DFT (PBE) predicts that matlockite-type strontium bromide fluoride [P4/nmm] has a crystallographic density Dx of 4.54 g/cm³, an energy above the convex hull of competing phases of -26 meV atom⁻¹ and a cohesive energy of the solid of 4.45 eV/atom. r2SCAN meta-GGA gives In2GaAlAs4 [P-4m2] a frequency of the lowest Γ-point optical mode (negative values denote imaginary frequencies) of 53.77 1/cm. DFT-LDA gives a neutral Si-on-Co antisite defect in Co3NiSi8 [Pm-3m] (24-site supercell, all Δμ = 0 relative to the elemental phases) a formation enthalpy of 3.37 eV. r2SCAN meta-GGA predicts that NbCo2Ni [P4/mmm] has a crystallographic density Dx of 9.42 g/cm³, a cohesive energy of the solid of 5.23 eV/atom and a total DOS at the Fermi energy of 0.296 per eV per atom.